ordered Sr0.5Ca0.5CrO4 [I-4m2] / r2SCAN meta-GGA / rms displacement along one axis at 298 K (Sr) 0.093 Å / rms displacement along one axis at 298 K (Ca) 0.103 Å / rms displacement along one axis at 298 K (Cr) 0.092 Å / rms displacement along one axis at 298 K (O) 0.128 Å
AuGa [Pnma] / r2SCAN meta-GGA / rms displacement along one axis at 298 K (Au) 0.105 Å / rms displacement along one axis at 298 K (Ga) 0.106 Å
Sr3CuPtO6 [C2/c] / r2SCAN meta-GGA / rms displacement along one axis at 298 K (Sr) 0.077 Å / rms displacement along one axis at 298 K (Cu) 0.077 Å / rms displacement along one axis at 298 K (Pt) 0.056 Å / rms displacement along one axis at 298 K (O) 0.085 Å
BaSrPtO3 [C2/m] / r2SCAN meta-GGA / rms displacement along one axis at 298 K (Ba) 0.080 Å / rms displacement along one axis at 298 K (Sr) 0.091 Å / rms displacement along one axis at 298 K (Pt) 0.064 Å / rms displacement along one axis at 298 K (O) 0.116 Å
Pb2YSbO6 [C2/c] / r2SCAN meta-GGA / rms displacement along one axis at 298 K (Pb) 0.100 Å / rms displacement along one axis at 298 K (Y) 0.070 Å / rms displacement along one axis at 298 K (Sb) 0.058 Å / rms displacement along one axis at 298 K (O) 0.101 Å
O4PbU [Pbcm] / r2SCAN meta-GGA / rms displacement along one axis at 298 K (Pb) 0.117 Å / rms displacement along one axis at 298 K (U) 0.069 Å / rms displacement along one axis at 298 K (O) 0.113 Å
BaCuF4 [Cmc21] / r2SCAN meta-GGA / rms displacement along one axis at 298 K (Ba) 0.101 Å / rms displacement along one axis at 298 K (Cu) 0.091 Å / rms displacement along one axis at 298 K (F) 0.123 Å
Sb4Ta5 [I4/m] / r2SCAN meta-GGA / rms displacement along one axis at 298 K (Ta) 0.064 Å / rms displacement along one axis at 298 K (Sb) 0.068 Å
Pt2Se6Sn [C2/m] / r²SCAN+rVV10 / rms displacement along one axis at 298 K (Pt) 0.076 Å / rms displacement along one axis at 298 K (Sn) 0.096 Å / rms displacement along one axis at 298 K (Se) 0.089 Å
O3SrTe [P21/c] / r2SCAN meta-GGA / rms displacement along one axis at 298 K (Sr) 0.094 Å / rms displacement along one axis at 298 K (Te) 0.087 Å / rms displacement along one axis at 298 K (O) 0.121 Å
Cr3Mg2MnS8 [R-3m] / r2SCAN meta-GGA / rms displacement along one axis at 298 K (Mg) 0.097 Å / rms displacement along one axis at 298 K (Mn) 0.089 Å / rms displacement along one axis at 298 K (Cr) 0.083 Å / rms displacement along one axis at 298 K (S) 0.094 Å
MnGa2TeO8 [Cmmm] / r²SCAN+U / rms displacement along one axis at 298 K (Mn) 0.052 Å / rms displacement along one axis at 298 K (Ga) 0.062 Å / rms displacement along one axis at 298 K (Te) 0.048 Å / rms displacement along one axis at 298 K (O) 0.069 Å